Calculated properties

CuAlGeTe₄ (space group I-4), free holes | HSE06 + SOC | Seebeck coefficient α for a doping density of 1e+18/cm³ at 900 K 177 μV K⁻¹ | Seebeck coefficient α for a doping density of 1e+19/cm³ at 900 K 397 μV K⁻¹ | Seebeck coefficient α for a doping density of 1e+20/cm³ at 900 K 239 μV K⁻¹ | Seebeck coefficient α for a doping density of 1e+21/cm³ at 900 K 103 μV K⁻¹
Au₃SbS₃ (space group R3c), n-type conduction | HSE06 + SOC | Seebeck coefficient α for a doping density of 1e+18/cm³ at 900 K -672 μV K⁻¹ | Seebeck coefficient α for a doping density of 1e+19/cm³ at 900 K -474 μV K⁻¹ | Seebeck coefficient α for a doping density of 1e+20/cm³ at 900 K -278 μV K⁻¹ | Seebeck coefficient α for a doping density of 1e+21/cm³ at 900 K -105 μV K⁻¹
Al₂Si₂O₇ (space group C2/m), free holes | HSE06 + SOC | Seebeck coefficient α for a doping density of 1e+18/cm³ at 900 K 881 μV K⁻¹ | Seebeck coefficient α for a doping density of 1e+19/cm³ at 900 K 682 μV K⁻¹ | Seebeck coefficient α for a doping density of 1e+20/cm³ at 900 K 484 μV K⁻¹ | Seebeck coefficient α for a doping density of 1e+21/cm³ at 900 K 286 μV K⁻¹
Bi₂ZnPdO₆ (space group R3), n-type conduction | HSE06 + SOC | Seebeck coefficient α for a doping density of 1e+18/cm³ at 900 K -666 μV K⁻¹ | Seebeck coefficient α for a doping density of 1e+19/cm³ at 900 K -468 μV K⁻¹ | Seebeck coefficient α for a doping density of 1e+20/cm³ at 900 K -273 μV K⁻¹ | Seebeck coefficient α for a doping density of 1e+21/cm³ at 900 K -105 μV K⁻¹
AlGeSe (space group R-3m), free holes | r²SCAN + SOC (remark: The undoped crystal's own electrons and holes change the coefficient by 10 μV/K or more up to 10¹⁸ per cm³ at 900 K, and the second set's often at heavier doping and lower temperature too. Those values hang on the gap, and on giving electrons and holes the same relaxation time. r2SCAN usually makes a gap too narrow. HSE06 gives these bands a gap of 1.27 eV) | Seebeck coefficient α for a doping density of 1e+18/cm³ at 900 K 515 μV K⁻¹ | Seebeck coefficient α for a doping density of 1e+19/cm³ at 900 K 364 μV K⁻¹ | Seebeck coefficient α for a doping density of 1e+20/cm³ at 900 K 187 μV K⁻¹ | Seebeck coefficient α for a doping density of 1e+21/cm³ at 900 K 58 μV K⁻¹
HgBeSe₂ (space group I-42d), free holes | HSE06 + SOC | Seebeck coefficient α for a doping density of 1e+18/cm³ at 900 K 675 μV K⁻¹ | Seebeck coefficient α for a doping density of 1e+19/cm³ at 900 K 477 μV K⁻¹ | Seebeck coefficient α for a doping density of 1e+20/cm³ at 900 K 286 μV K⁻¹ | Seebeck coefficient α for a doping density of 1e+21/cm³ at 900 K 127 μV K⁻¹
HfAl₄C₄ (space group P-3m1), n-type conduction | r²SCAN + SOC (remark: The undoped crystal's own electrons and holes change the coefficient by 10 μV/K or more up to 10²⁰ per cm³ at 300 K, up to 10²¹ at 600 K and up to 10²¹ at 900 K, and the second set's often at heavier doping and lower temperature too. Those values, of which some even have their sign reversed, hang on the overlap, and on giving electrons and holes the same relaxation time. r2SCAN can close a real gap) | Seebeck coefficient α for a doping density of 1e+18/cm³ at 900 K -2 μV K⁻¹ | Seebeck coefficient α for a doping density of 1e+19/cm³ at 900 K -2 μV K⁻¹ | Seebeck coefficient α for a doping density of 1e+20/cm³ at 900 K -3 μV K⁻¹ | Seebeck coefficient α for a doping density of 1e+21/cm³ at 900 K -17 μV K⁻¹
x-C2S, free holes | r²SCAN + SOC (remark: The holes are so heavy that they may hop rather than move in bands, which the calculation assumes) | Seebeck coefficient α for a doping density of 1e+18/cm³ at 900 K 848 μV K⁻¹ | Seebeck coefficient α for a doping density of 1e+19/cm³ at 900 K 649 μV K⁻¹ | Seebeck coefficient α for a doping density of 1e+20/cm³ at 900 K 451 μV K⁻¹ | Seebeck coefficient α for a doping density of 1e+21/cm³ at 900 K 252 μV K⁻¹
KErO2 (space group R-3m), holes | r²SCAN + SOC | Seebeck coefficient α for a doping density of 1e+18/cm³ at 900 K 885 μV K⁻¹ | Seebeck coefficient α for a doping density of 1e+19/cm³ at 900 K 687 μV K⁻¹ | Seebeck coefficient α for a doping density of 1e+20/cm³ at 900 K 489 μV K⁻¹ | Seebeck coefficient α for a doping density of 1e+21/cm³ at 900 K 296 μV K⁻¹
Sr₅CaSe₆ (space group C2/m), free holes | r²SCAN + SOC | Seebeck coefficient α for a doping density of 1e+18/cm³ at 900 K 659 μV K⁻¹ | Seebeck coefficient α for a doping density of 1e+19/cm³ at 900 K 461 μV K⁻¹ | Seebeck coefficient α for a doping density of 1e+20/cm³ at 900 K 269 μV K⁻¹ | Seebeck coefficient α for a doping density of 1e+21/cm³ at 900 K 114 μV K⁻¹
AgGaO₂ (silver gallate) (space group Pna2₁), n-type conduction | r²SCAN + SOC (remark: The undoped crystal's own electrons and holes change the coefficient by 10 μV/K or more up to 10¹⁸ per cm³ at 600 K and up to 10¹⁹ at 900 K, and the second set's often at heavier doping and lower temperature too. Those values hang on the gap, and on giving electrons and holes the same relaxation time. r2SCAN usually makes a gap too narrow. HSE06 gives these bands a gap of 1.78 eV) | Seebeck coefficient α for a doping density of 1e+18/cm³ at 900 K -301 μV K⁻¹ | Seebeck coefficient α for a doping density of 1e+19/cm³ at 900 K -253 μV K⁻¹ | Seebeck coefficient α for a doping density of 1e+20/cm³ at 900 K -109 μV K⁻¹
InSb₂S₄F (space group C2/m), free holes | HSE06 + SOC | Seebeck coefficient α for a doping density of 1e+18/cm³ at 900 K 722 μV K⁻¹ | Seebeck coefficient α for a doping density of 1e+19/cm³ at 900 K 524 μV K⁻¹ | Seebeck coefficient α for a doping density of 1e+20/cm³ at 900 K 327 μV K⁻¹ | Seebeck coefficient α for a doping density of 1e+21/cm³ at 900 K 149 μV K⁻¹
CaInAlF₆ (space group P312), free holes | HSE06 + SOC | Seebeck coefficient α for a doping density of 1e+18/cm³ at 900 K 791 μV K⁻¹ | Seebeck coefficient α for a doping density of 1e+19/cm³ at 900 K 592 μV K⁻¹ | Seebeck coefficient α for a doping density of 1e+20/cm³ at 900 K 394 μV K⁻¹ | Seebeck coefficient α for a doping density of 1e+21/cm³ at 900 K 200 μV K⁻¹
SrNbO2N (space group Ima2), electrons | r²SCAN + SOC (remark: The undoped crystal's own electrons and holes change the coefficient by 10 μV/K or more up to 10¹⁸ per cm³ at 900 K, and the second set's often at heavier doping and lower temperature too. Those values hang on the gap, and on giving electrons and holes the same relaxation time. r2SCAN usually makes a gap too narrow. HSE06 gives these bands a gap of 1.37 eV) | Seebeck coefficient α for a doping density of 1e+18/cm³ at 900 K -374 μV K⁻¹ | Seebeck coefficient α for a doping density of 1e+19/cm³ at 900 K -418 μV K⁻¹ | Seebeck coefficient α for a doping density of 1e+20/cm³ at 900 K -233 μV K⁻¹ | Seebeck coefficient α for a doping density of 1e+21/cm³ at 900 K -100 μV K⁻¹
clinocervantite (antimony(III,V) oxide), free holes | r²SCAN + SOC | Seebeck coefficient α for a doping density of 1e+18/cm³ at 900 K 779 μV K⁻¹ | Seebeck coefficient α for a doping density of 1e+19/cm³ at 900 K 580 μV K⁻¹ | Seebeck coefficient α for a doping density of 1e+20/cm³ at 900 K 383 μV K⁻¹ | Seebeck coefficient α for a doping density of 1e+21/cm³ at 900 K 191 μV K⁻¹
Cu₃NbO₄ (space group I-42m), free holes | HSE06 + SOC | Seebeck coefficient α for a doping density of 1e+18/cm³ at 900 K 692 μV K⁻¹ | Seebeck coefficient α for a doping density of 1e+19/cm³ at 900 K 657 μV K⁻¹ | Seebeck coefficient α for a doping density of 1e+20/cm³ at 900 K 461 μV K⁻¹ | Seebeck coefficient α for a doping density of 1e+21/cm³ at 900 K 263 μV K⁻¹
NaGaH₃BP₂O₁₀ (space group C2/c), free holes | HSE06 + SOC (remark: The holes are so heavy that they may hop rather than move in bands, which the calculation assumes) | Seebeck coefficient α for a doping density of 1e+18/cm³ at 900 K 881 μV K⁻¹ | Seebeck coefficient α for a doping density of 1e+19/cm³ at 900 K 682 μV K⁻¹ | Seebeck coefficient α for a doping density of 1e+20/cm³ at 900 K 484 μV K⁻¹ | Seebeck coefficient α for a doping density of 1e+21/cm³ at 900 K 286 μV K⁻¹
Ca₂Si₅N₈ (space group Cc), n-type conduction | HSE06 + SOC | Seebeck coefficient α for a doping density of 1e+18/cm³ at 900 K -560 μV K⁻¹ | Seebeck coefficient α for a doping density of 1e+19/cm³ at 900 K -363 μV K⁻¹ | Seebeck coefficient α for a doping density of 1e+20/cm³ at 900 K -178 μV K⁻¹ | Seebeck coefficient α for a doping density of 1e+21/cm³ at 900 K -49 μV K⁻¹
Cu₂SO₄ (cuprous sulfate) (space group Fddd), free holes | r²SCAN + SOC | Seebeck coefficient α for a doping density of 1e+18/cm³ at 900 K 828 μV K⁻¹ | Seebeck coefficient α for a doping density of 1e+19/cm³ at 900 K 634 μV K⁻¹ | Seebeck coefficient α for a doping density of 1e+20/cm³ at 900 K 436 μV K⁻¹ | Seebeck coefficient α for a doping density of 1e+21/cm³ at 900 K 236 μV K⁻¹
BiGeTe₃ (space group C2/m), free holes | HSE06 + SOC | Seebeck coefficient α for a doping density of 1e+18/cm³ at 900 K -40 μV K⁻¹ | Seebeck coefficient α for a doping density of 1e+19/cm³ at 900 K -37 μV K⁻¹ | Seebeck coefficient α for a doping density of 1e+20/cm³ at 900 K -3 μV K⁻¹ | Seebeck coefficient α for a doping density of 1e+21/cm³ at 900 K 84 μV K⁻¹
Bi₂Cu₂O₂TeSe (space group P4mm), free holes | HSE06 + SOC | Seebeck coefficient α for a doping density of 1e+18/cm³ at 900 K -14 μV K⁻¹ | Seebeck coefficient α for a doping density of 1e+19/cm³ at 900 K 33 μV K⁻¹ | Seebeck coefficient α for a doping density of 1e+20/cm³ at 900 K 248 μV K⁻¹ | Seebeck coefficient α for a doping density of 1e+21/cm³ at 900 K 128 μV K⁻¹
Zn₂SnGeP₄ (space group I-4), free holes | HSE06 + SOC | Seebeck coefficient α for a doping density of 1e+18/cm³ at 900 K 678 μV K⁻¹ | Seebeck coefficient α for a doping density of 1e+19/cm³ at 900 K 480 μV K⁻¹ | Seebeck coefficient α for a doping density of 1e+20/cm³ at 900 K 286 μV K⁻¹ | Seebeck coefficient α for a doping density of 1e+21/cm³ at 900 K 115 μV K⁻¹
Sr₂Pd₃O₈ (space group R-3m), n-type conduction | HSE06 + SOC | Seebeck coefficient α for a doping density of 1e+18/cm³ at 900 K -790 μV K⁻¹ | Seebeck coefficient α for a doping density of 1e+19/cm³ at 900 K -592 μV K⁻¹ | Seebeck coefficient α for a doping density of 1e+20/cm³ at 900 K -393 μV K⁻¹ | Seebeck coefficient α for a doping density of 1e+21/cm³ at 900 K -193 μV K⁻¹
NaI·2H₂O (space group P-1), free holes | HSE06 + SOC | Seebeck coefficient α for a doping density of 1e+18/cm³ at 900 K 793 μV K⁻¹ | Seebeck coefficient α for a doping density of 1e+19/cm³ at 900 K 595 μV K⁻¹ | Seebeck coefficient α for a doping density of 1e+20/cm³ at 900 K 396 μV K⁻¹ | Seebeck coefficient α for a doping density of 1e+21/cm³ at 900 K 194 μV K⁻¹